r2SCAN+rVV10 shifted to the HSE06 gap run on Cs2Ca2US6 (space group C2/m) finished: 589 nm index of refraction with vibration direction nearly normal to (001) = 2.20, n (λ = 589 nm, E at 5° to a) = 2.30, index of refraction for b-polarized light (589 nm) = 2.32